First-principles data

Calculations on Cu2AgAsTe4 (I-4, no. 82) with r2SCAN yield a volumetric mass density of 6.07 g/cm3, a decomposition energy (negative if stable) of 35 meV/atom, a cohesive energy of 2.86 eV atom⁻¹ and a N(EF) of 0.36 per eV per atom. Calculations on amorphous In14.5Sn14.1Zn10.6O60.7 with r2SCAN+rVV10 (remark: a learned potential made the glass) yield a gravimetric density of 6.563 g/cm3, an E of 118.101 GPa, an average cation coordination of 5.412, an average bond distance of 2.092 Å and an E_form of -1.733 eV atom⁻¹. With r2SCAN, we obtain for LuGdCaO4 (Pnma, no. 62) a volumetric mass density of 7.68 g/cm3, a decomposition energy (negative if stable) of 51 meV/atom and a cohesive energy of 6.69 eV atom⁻¹. Calculations on ZnOs4Zr3 (Im-3m, no. 229) with r2SCAN yield a volumetric mass density of 13.82 g/cm3, a cohesive energy of 6.72 eV atom⁻¹ and a N(EF) of 0.588 per eV per atom. Calculations on FeTaSi (Pnma, no. 62) with r2SCAN yield a volumetric mass density of 10.75 g/cm3, a decomposition energy (negative if stable) of -63 meV/atom, a cohesive energy of 6.29 eV atom⁻¹ and a N(EF) of 0.57 per eV per atom. Calculations on Sc2S3 (R-3c, no. 167) with r2SCAN yield a volumetric mass density of 2.92 g/cm3, a decomposition energy (negative if stable) of 36 meV/atom and a cohesive energy of 5.53 eV atom⁻¹. As measured, Sc2S3 (Fddd) has a cohesive energy of 5.71 eV per atom (heats of formation). As measured, Sc2S3 (orthorhombic, Fddd) has a density of 2.96 g/cm³ (powder, x-ray diffraction). With r2SCAN, we obtain for WCrNi2O8 (P1, no. 1) a volumetric mass density of 6.67 g/cm3 and a cohesive energy of 5.36 eV atom⁻¹. With r2SCAN, we obtain for PdV (P4/mmm, no. 123) a volumetric mass density of 9.02 g/cm3, a decomposition energy (negative if stable) of 37 meV/atom, a cohesive energy of 4.61 eV atom⁻¹ and a N(EF) of 1.09 per eV per atom. Calculations on SnK2Se3 (P21/c, no. 14) with r2SCAN+rVV10 yield a volumetric mass density of 3.57 g/cm3, a decomposition energy (negative if stable) of 11 meV/atom and a cohesive energy of 3.28 eV atom⁻¹. Experiment gives SnK2Se3 (triclinic, P-1) a density of 3.53 g/cm³ (single crystal, calculated from X-ray cell). Calculations on VAu5BeSb3 (P4/mmm) with r2SCAN+rVV10 yield a volumetric mass density of 11.05 g/cm3, a decomposition energy (negative if stable) of 251 meV/atom, a cohesive energy of 3.49 eV atom⁻¹ and a N(EF) of 0.51 per eV per atom. Calculations on Mn3N4 (P-3m1, no. 164) with r2SCAN+rVV10 yield a volumetric mass density of 4.94 g/cm3, a decomposition energy (negative if stable) of 267 meV/atom, a cohesive energy of 4.53 eV atom⁻¹ and a N(EF) of 0.33 per eV per atom. Calculations on AlSiCN (P3m1, no. 156) with r2SCAN yield a volumetric mass density of 3.25 g/cm3 and a cohesive energy of 6.09 eV atom⁻¹. Calculations on half-Heusler NiFeSb with r2SCAN yield a volumetric mass density of 7.94 g/cm3, a decomposition energy (negative if stable) of 108 meV/atom, a cohesive energy of 4.00 eV atom⁻¹ and a N(EF) of 0.09 per eV per atom. Calculations on Pd6ZnBi (P4/mmm) with r2SCAN yield a volumetric mass density of 11.95 g/cm3, a decomposition energy (negative if stable) of 19 meV/atom, a cohesive energy of 3.84 eV atom⁻¹ and a N(EF) of 0.73 per eV per atom. Calculations on amorphous Si26.8Ti5.4Mg1.7O66.1 with r2SCAN+rVV10 (remark: a learned potential made the glass) yield a specific mass of 2.34 g/cm3. Calculations on HgMn3Te4 (R3m, no. 160) with r2SCAN (remark: not the ground state) yield a volumetric mass density of 5.495 g/cm3, a mean nearest-neighbour distance of 2.765 Å, a cell parameter a of 4.552 Å, a lattice parameter c of 44.25 Å and an average distance from the Mn site to its 4 nearest neighbors of 2.765 Å.